Fe₅Al₄Si [C2/m, no. 12] by r²SCAN -> conventional cell volume (20 atoms) 237.6 Å³, volume per atom 11.88 Å³
SrZr₂VN₅ [Pnma, no. 62] by r²SCAN -> conventional cell volume 443.5 Å³, number of formula units Z 4
Sn₂GeSe₃ [P3̄m1, no. 164] by LDA -> cell volume (Z = 1) 143.5 Å³
Tl₂Zr₈Te₉ [R3m, no. 160] by r2SCAN+rVV10 -> unit-cell volume (hexagonal axes) 1450 Å³, number of formula units Z 3, volume per atom 25.44 Å³
cubic ZrO2 [Fm-3m] by r²SCAN -> conventional cell volume 131.8 Å³, number of formula units Z 4
Rb₃AgMg₄Sb₄ [I4mm, no. 107] by PBEsol -> volume of the unit cell 770.3 Å³, number of atoms in the cell 24
Ga₂TeSSe [Cc, no. 9] by LC-ωPBE -> conventional cell volume (Z = 4) 561.5 Å³
TiSiC₂ [Pmc2₁, no. 26] by SevenNet-0 (machine-learned potential) -> conventional cell volume (8 atoms) 92.57 Å³